PBEsol+DMFT run on CrAl [Pnma] finished: Sommerfeld constant = 1.568 mJ/(mol K²)
PBEsol+DMFT run on Ti-Ta-Al compound Ti2TaAl3 [Cmmm, no. 65] finished: Sommerfeld constant = 10.314 mJ/(mol K²)
PBEsol+DMFT run on Sc2TiMnSi2 [P-4m2], (001) surface, 21.1 Å film finished: Sommerfeld constant = 26.724 mJ/(mol K²)
PBEsol+DMFT run on Rh-Ag-In compound Rh2AgIn3 [P4/mmm, no. 123] finished: Sommerfeld constant = 6.156 mJ/(mol K²)
PBEsol+DMFT run on Y-Ni-Ga compound YNiGa [P6_3/mmc, no. 194] finished: Sommerfeld constant = 6.993 mJ/(mol K²)
PBEsol+DMFT run on nickel sulfide Ni3S [Cmcm, no. 63], +4.5% (001) biaxial strain finished: Sommerfeld constant = 16.704 mJ/(mol K²)
PBEsol+DMFT run on calcium ruthenium tin germanide CaRu3SnGe [P-6m2, no. 187] finished: Sommerfeld constant = 33.078 mJ/(mol K²)
PBEsol+DMFT run on FeTi2Si2 [P4/mbm], +1.5% biaxial strain in the (100) plane, other dimensions held finished: Sommerfeld constant = 19.325 mJ/(mol K²)
PBEsol+DMFT run on molybdenum copper telluride MoCu3Te4 [P-43m, no. 215] finished: Sommerfeld constant = 23.472 mJ/(mol K²)
PBEsol+DMFT run on Sc2NbZn [P4/mmm] finished: Sommerfeld constant = 9.184 mJ/(mol K²)
PBEsol+DMFT run on TaPd2Au [Fmmm] finished: Sommerfeld constant = 6.560 mJ/(mol K²)
PBEsol+DMFT run on zirconium niobium iron phosphide ZrNbFe2P2 [Pmn2_1, no. 31] finished: Sommerfeld constant = 9.516 mJ/(mol K²)